First-principles data

orthorhombic Ti<sub>5</sub>TaGeSb (Pmm2, No. 25) / r2SCAN / total magnetization 4.38 μB per formula unit
cubic CuCoZnGa (F-43m, No. 216) / HSE06 (remark: other calculations of this phase find no net moment) / net moment 1.68 μB/formula unit
orthorhombic LuW<sub>2</sub>B<sub>4</sub> (Immm, No. 71) / r2SCAN / net magnetic moment 0.00 μB/formula unit
cubic Zn<sub>4</sub>B<sub>6</sub>O<sub>12</sub>S (I-43m, No. 217) / r2SCAN / magnetic moment 0.00 μB/formula unit